Calculated properties

Q: What does r2SCAN with HSE06 band edges give for the Si vacancy (V_{Si}) in chalcopyrite magnesium silicon arsenide (under the most favorable growth conditions for the defect) (remark: further charges may be stable)?
A: The defect formation energy of the +2 charge state for EF at the valence band edge is 1.37 eV, the defect formation energy of the +1 charge state for EF at the valence band edge is 1.81 eV, the defect formation energy of the 0 charge state for EF at the valence band edge is 2.40 eV, the defect formation energy of the -1 charge state for EF at the valence band edge is 4.00 eV, the defect formation energy of the -2 charge state for EF at the valence band edge is 5.45 eV and the defect formation energy of the -3 charge state for EF at the valence band edge is 6.94 eV.

Q: What does r2SCAN with HSE06 band edges give for a substitutional K impurity at the Ba site (K_{Ba}) in TaLaBa₂O₆ (#12) (under the most favorable growth conditions for the defect)?
A: The defect formation energy of the +1 charge state for EF at the valence band edge is 0.40 eV, the defect formation energy of the 0 charge state for EF at the valence band edge is 1.21 eV and the defect formation energy of the -1 charge state for EF at the valence band edge is 2.12 eV.

Q: What does r2SCAN with HSE06 band edges give for the C vacancy (V_{C}) in 8H-carborundum (#186) (2b position, (x, y, z) = (1/3, 2/3, 0.22), growth chemical potentials giving the defect its lowest E_form)?
A: The defect formation energy of the +2 charge state for EF at the valence band edge is 0.74 eV, the defect formation energy of the +1 charge state for EF at the valence band edge is 2.42 eV, the defect formation energy of the 0 charge state for EF at the valence band edge is 4.33 eV, the defect formation energy of the -1 charge state for EF at the valence band edge is 7.15 eV and the defect formation energy of the -2 charge state for EF at the valence band edge is 9.98 eV.

Task: estimate the r2SCAN with HSE06 band edges result for a substitutional Sr impurity at the Ag site (Sr_{Ag}) in AgTmSe₂ (#19) (under the most favorable growth conditions for the defect).
Answer: defect formation energy of the +1 charge state for EF at the valence band edge 0.61 eV and defect formation energy of the 0 charge state for EF at the valence band edge 2.62 eV

Task: estimate the r2SCAN with HSE06 band edges result for K on Ba's site in Ba2LaSbO6 (R-3) (in the growth that favours it most).
Answer: defect formation energy of the +1 charge state for EF at the valence band edge 0.77 eV, defect formation energy of the 0 charge state for EF at the valence band edge 1.15 eV and defect formation energy of the -1 charge state for EF at the valence band edge 2.03 eV

Task: estimate the r2SCAN with HSE06 band edges result for interstitial Ge in Ga2GeSe (I-42d) (in the growth that favours it most).
Answer: defect formation energy of the +3 charge state for EF at the valence band edge 2.48 eV, defect formation energy of the +2 charge state for EF at the valence band edge 1.70 eV, defect formation energy of the +1 charge state for EF at the valence band edge 2.33 eV, defect formation energy of the 0 charge state for EF at the valence band edge 3.05 eV, defect formation energy of the -1 charge state for EF at the valence band edge 4.07 eV and defect formation energy of the -2 charge state for EF at the valence band edge 4.87 eV

Task: estimate the r2SCAN with HSE06 band edges result for the Sc vacancy (V_{Sc}) in Al₃ScC₃ (#194) (under the most favorable growth conditions for the defect).
Answer: defect formation energy of the 0 charge state for EF at the valence band edge 4.03 eV, defect formation energy of the -1 charge state for EF at the valence band edge 4.03 eV, defect formation energy of the -2 charge state for EF at the valence band edge 4.04 eV and defect formation energy of the -3 charge state for EF at the valence band edge 4.05 eV

Task: estimate the r2SCAN+rVV10 with HSE06 band edges result for a substitutional Ti impurity at the Si site (Ti_{Si}) in silicon(IV) sulfide (#14) (under the most favorable growth conditions for the defect).
Answer: defect formation energy of the +2 charge state for EF at the valence band edge 1.49 eV, defect formation energy of the +1 charge state for EF at the valence band edge 0.85 eV, defect formation energy of the 0 charge state for EF at the valence band edge 0.96 eV, defect formation energy of the -1 charge state for EF at the valence band edge 3.98 eV and defect formation energy of the -2 charge state for EF at the valence band edge 8.46 eV

Task: estimate the r2SCAN with HSE06 band edges result for C on O's site in AgAlO2 (Pna21) (site 4a at 0.12 0.17 0.44, in equilibrium with the phases into which the crystal would decompose).
Answer: defect formation energy of the 0 charge state for EF at the valence band edge 11.35 eV, defect formation energy of the -1 charge state for EF at the valence band edge 13.53 eV and defect formation energy of the -2 charge state for EF at the valence band edge 16.65 eV

Task: estimate the r2SCAN with HSE06 band edges result for a substitutional Al impurity at the Si site (Al_{Si}) in HgCuAgSiSe₄ (#82) (under the most favorable growth conditions for the defect).
Answer: defect formation energy of the 0 charge state for EF at the valence band edge 0.93 eV and defect formation energy of the -1 charge state for EF at the valence band edge 0.97 eV

Q: What does r2SCAN with HSE06 band edges give for the Mg vacancy (V_{Mg}) in barium magnesium carbonate (#148) (under the most favorable growth conditions for the defect)?
A: The defect formation energy of the 0 charge state for EF at the valence band edge is 3.90 eV, the defect formation energy of the -1 charge state for EF at the valence band edge is 4.25 eV and the defect formation energy of the -2 charge state for EF at the valence band edge is 6.20 eV.

Q: What does r2SCAN with HSE06 band edges give for a substitutional Tb impurity at the La site (Tb_{La}) in rhombohedral lanthanum oxide fluoride (under the most favorable growth conditions for the defect) (remark: further charges may be stable)?
A: The defect formation energy of the +1 charge state for EF at the valence band edge is -0.48 eV, the defect formation energy of the 0 charge state for EF at the valence band edge is 0.33 eV and the defect formation energy of the -1 charge state for EF at the valence band edge is 5.54 eV.